Computed values

With r2SCAN, we obtain for Sn3Ca2O8 in P6_3mc, No. 186 (at 300 K) a 50% quantile of the κL-weighted phonon frequency distribution of 59 1/cm and a 90% quantile of the κL-weighted phonon frequency distribution of 161 1/cm. Calculations on PtCa2O4 in Pbam, No. 55 (at 600 K) with r2SCAN yield a 50% quantile of the κL-weighted phonon frequency distribution of 89 1/cm and a 90% quantile of the κL-weighted phonon frequency distribution of 273 1/cm. With r2SCAN, we obtain for GdMoO4F in P21/c (at 600 K) a 50% quantile of the κL-weighted phonon frequency distribution of 45 1/cm and a 90% quantile of the κL-weighted phonon frequency distribution of 766 1/cm. With r2SCAN+U+rVV10, we obtain for CrInCl6 in C2, No. 5 (at 600 K) a 50% quantile of the κL-weighted phonon frequency distribution of 39 1/cm and a 90% quantile of the κL-weighted phonon frequency distribution of 86 1/cm. With r2SCAN, we obtain for tristrontium aluminate in I4/mmm, No. 139 (at 300 K) a 50% quantile of the κL-weighted phonon frequency distribution of 92 1/cm and a 90% quantile of the κL-weighted phonon frequency distribution of 405 1/cm. Calculations on Y2Te2S in Ibam (at 600 K) with r2SCAN+rVV10 yield a 50% quantile of the κL-weighted phonon frequency distribution of 56 1/cm and a 90% quantile of the κL-weighted phonon frequency distribution of 213 1/cm. Calculations on U3NiO10 in P-1, No. 2 (at 600 K) with r2SCAN+U yield a 50% quantile of the κL-weighted phonon frequency distribution of 53 1/cm and a 90% quantile of the κL-weighted phonon frequency distribution of 329 1/cm. With r2SCAN, we obtain for MgAl3SiO6(BO3) in Pnma (at 600 K) a 50% quantile of the κL-weighted phonon frequency distribution of 95 1/cm and a 90% quantile of the κL-weighted phonon frequency distribution of 281 1/cm. With r2SCAN, we obtain for IrAgTeO6 in P-31c, No. 163 (at 300 K) a 50% quantile of the κL-weighted phonon frequency distribution of 53 1/cm and a 90% quantile of the κL-weighted phonon frequency distribution of 149 1/cm. Calculations on VSr2N3 in C2/c, No. 15 (at 300 K) with r2SCAN yield a 50% quantile of the κL-weighted phonon frequency distribution of 74 1/cm and a 90% quantile of the κL-weighted phonon frequency distribution of 377 1/cm. Calculations on ZrSeS in P3m1 (at 600 K) with r2SCAN+rVV10 yield a 50% quantile of the κL-weighted phonon frequency distribution of 48 1/cm and a 90% quantile of the κL-weighted phonon frequency distribution of 125 1/cm. With r2SCAN, we obtain for marcasite-type ruthenium diphosphide in Pnnm, No. 58 (at 600 K) a 50% quantile of the κL-weighted phonon frequency distribution of 126 1/cm and a 90% quantile of the κL-weighted phonon frequency distribution of 278 1/cm. Calculations on Y2TlCsS4 in P-6m2, No. 187 (at 600 K) with r2SCAN+rVV10 yield a 50% quantile of the κL-weighted phonon frequency distribution of 79 1/cm and a 90% quantile of the κL-weighted phonon frequency distribution of 153 1/cm. With r2SCAN+U, we obtain for Cs4CaNi3F12 in R-3m (at 300 K) a 50% quantile of the κL-weighted phonon frequency distribution of 38 1/cm and a 90% quantile of the κL-weighted phonon frequency distribution of 229 1/cm. Calculations on Nb2Cs3Br9 in P6_3/mmc, No. 194 (at 300 K) with r2SCAN+rVV10 yield a 50% quantile of the κL-weighted phonon frequency distribution of 21 1/cm and a 90% quantile of the κL-weighted phonon frequency distribution of 199 1/cm. With r2SCAN+U, we obtain for FeSnSbO6 in P42nm (at 600 K) a 50% quantile of the κL-weighted phonon frequency distribution of 84 1/cm and a 90% quantile of the κL-weighted phonon frequency distribution of 214 1/cm. With r2SCAN, we obtain for Sc2SiS in R-3m, No. 166 (at 600 K) a 50% quantile of the κL-weighted phonon frequency distribution of 131 1/cm and a 90% quantile of the κL-weighted phonon frequency distribution of 218 1/cm. With r2SCAN, we obtain for AlGaZnO4 in Imma, No. 74 (at 300 K) a 50% quantile of the κL-weighted phonon frequency distribution of 82 1/cm and a 90% quantile of the κL-weighted phonon frequency distribution of 222 1/cm. With r2SCAN, we obtain for Na5Nd4Si4O16F in I-4 (at 300 K) a 50% quantile of the κL-weighted phonon frequency distribution of 45 1/cm and a 90% quantile of the κL-weighted phonon frequency distribution of 313 1/cm. With r2SCAN, we obtain for Mn4GeSe8 in F-43m (at 300 K) a 50% quantile of the κL-weighted phonon frequency distribution of 28 1/cm and a 90% quantile of the κL-weighted phonon frequency distribution of 94 1/cm. Calculations on TaLi7O6 in R3, No. 146 (at 300 K) with r2SCAN yield a 50% quantile of the κL-weighted phonon frequency distribution of 66 1/cm and a 90% quantile of the κL-weighted phonon frequency distribution of 123 1/cm. With r2SCAN, we obtain for tellurium(VI) oxide in Pnma, No. 62 (at 600 K) a 50% quantile of the κL-weighted phonon frequency distribution of 107 1/cm and a 90% quantile of the κL-weighted phonon frequency distribution of 177 1/cm. With r2SCAN, we obtain for Sn7GeO16 in Immm, No. 71 (at 600 K) a 50% quantile of the κL-weighted phonon frequency distribution of 88 1/cm and a 90% quantile of the κL-weighted phonon frequency distribution of 207 1/cm. Calculations on GaTa2C MAX phase in P6_3/mmc, No. 194 (at 600 K) with r2SCAN yield a 50% quantile of the κL-weighted phonon frequency distribution of 96 1/cm and a 90% quantile of the κL-weighted phonon frequency distribution of 162 1/cm.